crystal & space group & functional & volume of the unit cell (28 atoms) [Å³] \\
\hline
Pb7S2Se5 & Immm & PBE & 817.1 \\